When Ca3CoN3 [Cmcm] is calculated with DFT (r2SCAN), the formation energy is -0.83 eV/atom.

We ran DFT (r2SCAN) on NiAgSb4 (nickel silver antimonide) [P2_1/c] and found that its formation energy is 0.00 eV/atom.

We ran hybrid DFT (HSE06) on Al2VO5 (aluminum vanadium oxide) [Cmcm] (remark: doubtful: it includes the strain energy of another functional's geometry) and found that its formation energy is -2.92 eV/atom.

When the Mg-Pd-Bi compound MgPd5Bi [P4/mmm] is calculated with DFT (r2SCAN), the formation energy is -0.39 eV/atom.

We ran r2SCAN+rVV10 on C6H8MnN8O4 [Pnnm] and found that its formation energy is -0.33 eV/atom.

We ran DFT (r2SCAN) on the K-Rh-In compound KRh2In9 [P6/mmm] and found that its formation energy is -0.37 eV/atom.

When the Ti-In compound Ti3In5 [Cmmm] is calculated with MACE-MPA-0 (machine-learned potential), the formation energy is -0.07 eV/atom.

When HfTiIr2Ag2Ga2 [P-4m2] is calculated with DFT (r2SCAN), the formation energy is -0.41 eV/atom.

When Ti2VSn [P42/mmc] is calculated with PET-OMat-S (machine-learned potential), the formation energy is -0.20 eV/atom.

We ran DFT (r2SCAN) on the Zr-Co-Rh compound Zr2CoRh [Pmc2_1] and found that its formation energy is -0.52 eV/atom.

We ran DFT (r2SCAN) on RhTi2S4 (rhodium titanium sulfide) [C2/m] and found that its formation energy is -1.33 eV/atom.

We ran DFT (r2SCAN) on MnPtAuZn [P4mm] and found that its formation energy is -0.49 eV/atom.

When AgCNH2S2 [I-42d] is calculated with DFT (r2SCAN), the formation energy is -0.10 eV/atom.

When the Mg-Zn-Ga compound Mg12ZnGa3 [P4/mmm] is calculated with DFT (r2SCAN), the formation energy is -0.06 eV/atom.

We ran r2SCAN+U on AgMnVCl6 (silver manganese vanadium chloride) [P-31c] and found that its formation energy is -1.34 eV/atom.

We ran DFT (r2SCAN) on ZrTi4Ga2 [Cmmm] and found that its formation energy is -0.34 eV/atom.

When Hf2BAs [Cmcm] is calculated with DFT-PBEsol, the formation energy is -0.79 eV/atom.

We ran DFT (r2SCAN) on HfTa2Pt2S10 (hafnium tantalum platinum sulfide) [C2/m] (remark: doubtful: it includes the strain energy of another functional's geometry) and found that its formation energy is -0.98 eV/atom.

We ran PET-OMAD-S (machine-learned potential) on CdHgSeS [P3m1] (3:3 superlattice) and found that its formation energy is -0.28 eV/atom.

We ran r2SCAN+rVV10 on C14H10MnN6Ni [C2/m] and found that its formation energy is 0.03 eV/atom.

When the Zr-Co-Al compound Zr6CoAl2 [P-62m] is calculated with DFT (r2SCAN), the formation energy is -0.33 eV/atom.

When Pb7O4(BO3)Br3 [C2/c] is calculated with r2SCAN0, the formation energy is -1.45 eV/atom.

When CrSiTe4 [C2/m] is calculated with r2SCAN+rVV10, the formation energy is -0.18 eV/atom.

When the La-Sc-Al compound La2ScAl [P2_1/m] is calculated with DFT (r2SCAN), the formation energy is -0.23 eV/atom.